Simulation summary

formula & space group & theory & result \\
\hline
ZrW$_{2}$MoC$_{4}$ & C2/m, no. 12 & MACE-MPA-0 (machine-learned potential) & volume of the unit cell (Z = 2) 176.9 Å³ \\
sodium sulphate-V & - & DFT-PBEsol & volume of the unit cell 707.6 Å³; number of atoms in the cell 56; volume per atom 12.64 Å³ \\
CaTaNO2 & P4/mmm & DFT (LDA) & volume of the unit cell (5 atoms) 61.79 Å³ \\
RuRh$_{2}$Al$_{3}$ & P4/mmm, no. 123 & DFT (LDA) & volume of the unit cell (Z = 1) 77.37 Å³ \\
PbSb$_{2}$ & P4/nmm, no. 129 & r2SCAN+rVV10 & volume of the unit cell 183.5 Å³; number of atoms in the cell 6 \\
Nb2S3Se & P3m1 & PBE+D3(BJ) & volume of the unit cell (6 atoms) 116.1 Å³; volume per atom 19.35 Å³ \\
GeSiO4 & Cmmm & rigid-ion Morse (force field) & volume of the unit cell 106.4 Å³; number of atoms in the cell 12 \\
A15 Nb3Sn & Pm-3n & DFT-PBEsol & volume of the unit cell (8 atoms) 145.2 Å³ \\
Ag$_{2}$SbOF$_{5}$ & Imm2, no. 44 & SOGGA & volume of the unit cell 336.1 Å³; number of atoms in the cell 18 \\
stumpflite (PtSb) & - & DFT-PBE & volume of the unit cell 85.62 Å³; number of atoms in the cell 4 \\
Fe$_{4}$Mn & I4/mmm, no. 139 & MEAM (force field) & volume of the unit cell (10 atoms) 118.3 Å³ \\
EuZrSi$_{2}$O$_{7}$ & C2, no. 5 & DFT-r2SCAN & volume of the unit cell (22 atoms) 283.4 Å³ \\
ZrNb$_{5}$C$_{6}$ & C2/m, no. 12 & DFT-r2SCAN & volume of the unit cell (24 atoms) 276.2 Å³; volume per atom 11.51 Å³ \\
Co4CuIn3 & P4/mmm & DFT-r2SCAN & volume of the unit cell 114.6 Å³; number of formula units Z 1; volume per atom 14.33 Å³ \\
Sc$_{5}$Ir$_{2}$Au$_{2}$ & Cmce, no. 64 & DFT-r2SCAN & volume of the unit cell (36 atoms) 713.2 Å³ \\
ZrTa & Pm-3m & DFT-PBEsol & volume of the unit cell (2 atoms) 39.15 Å³ \\
Ti$_{3}$PdZn$_{4}$ & Pmmn, no. 59 & DFT-r2SCAN & volume of the unit cell (Z = 2) 240.2 Å³ \\
Pu2O2Se & P-3m1 & MACE-MPA-0 (machine-learned potential) & volume of the unit cell (5 atoms) 91.78 Å³ \\
Ti2Ni2InSb & P-4m2 & DFT-PBE & volume of the unit cell 105.4 Å³; number of formula units Z 1 \\
Ta3NbC4 & Cmmm & SevenNet-l3i5 (machine-learned potential) & volume of the unit cell (16 atoms) 180.8 Å³; volume per atom 11.30 Å³ \\
Mn$_{2}$Fe$_{2}$PdNi$_{3}$ & P4mm, no. 99 & PET-OMat-S (machine-learned potential) & volume of the unit cell 99.25 Å³; number of atoms in the cell 8 \\
Y$_{2}$Zn$_{3}$ & Cmcm, no. 63 & DFT-r2SCAN & volume of the unit cell 428.6 Å³; number of formula units Z 4 \\
Ba$_{4}$MgZr$_{5}$O$_{15}$ & Cmmm, no. 65 & DFT-PBE & volume of the unit cell 741.5 Å³; number of formula units Z 2 \\
PdCuAu & I4mm, no. 107 & DFT-r2SCAN & volume of the unit cell 87.66 Å³; number of formula units Z 2 \\
alpha-Ti & P63/mmc & GFN1-xTB (tight binding) & volume of the unit cell 36.59 Å³; number of atoms in the cell 2 \\
C14H10Ga2Cl4O4 & P-1 & rVV10 & volume of the unit cell 441.3 Å³; number of formula units Z 1 \\
Co$_{3}$Ni & P6$_{3}$/mmc, no. 194 & SCAN+rVV10 & volume of the unit cell (Z = 2) 82.88 Å³ \\
T-YTaO4 & I41/a & DFT-HSE06 & volume of the unit cell (Z = 4) 295.0 Å³ \\
Zr$_{2}$In$_{2}$Si$_{3}$Te & Pmmm, no. 47 & r2SCAN+rVV10 & volume of the unit cell (32 atoms) 670.7 Å³ \\
cobalt monosilicide & Fm-3m, no. 225 & GFN1-xTB (tight binding) & volume of the unit cell 104.4 Å³; number of formula units Z 4 \\
BaSrTe$_{2}$O$_{8}$ & P-3m1, no. 164 & DFT (LDA) & volume of the unit cell 232.9 Å³; number of formula units Z 1 \\
Rb$_{3}$SrPu$_{2}$O$_{9}$ & Cm, no. 8 & DFT-r2SCAN & volume of the unit cell 504.6 Å³; number of formula units Z 2; volume per atom 16.82 Å³ \\